1. tetragonal Hf<sub>2</sub>N<sub>3</sub>Rb [I4/mmm]: PET-MAD, harmonic, at constant volume, on a structure that the potential relaxed and DFT didn't harmonic heat capacity at 298 K by a learned potential 120.6 J/(mol K)
2. tetragonal Ag<sub>2</sub>Si<sub>2</sub>Sr [I4/mmm]: PET-OMAD-S (machine-learned potential) lowest optical phonon frequency at Γ (imaginary shown as negative) 87.57 1/cm, mean linear expansion coefficient α at 300 K 16.02 ×10⁻⁶ K⁻¹, mean Gruneisen parameter ⟨γ⟩ (300 K) 1.867, isobaric heat capacity C<sub>p</sub> at T = 300 K 119.85 J/(mol K), 298.15 K entropy 175.40 J/(mol K)
3. tetragonal Ho<sub>2</sub>MoSi<sub>2</sub> [P4/mbm]: a learned potential, quasi-harmonic to first order, at constant pressure, on a structure that the potential relaxed and DFT didn't constant-pressure heat capacity at 300 K from a machine-learning potential 115.5 J/(mol K)
4. trigonal BaHHgSb [P3m1], element: Ba: r2SCAN, harmonic high-to-low edge ratio of the lowest-lying vibrational band gap at the r2SCAN level (1 if no gap opens) 1.15, E<sub>ZPE</sub> (r2SCAN) 47.8 meV/atom, vib. entropy (298 K, r2SCAN) 156.8 J/(mol K), r2SCAN Ba-projected mean phonon frequency ⟨ω⟩ 76 1/cm, r²SCAN average force constant of barium 53 N/m, single-axis r.m.s. atomic displacement √⟨u²⟩ of Ba at T = 0 K (r2SCAN meta-GGA) 0.0429 Å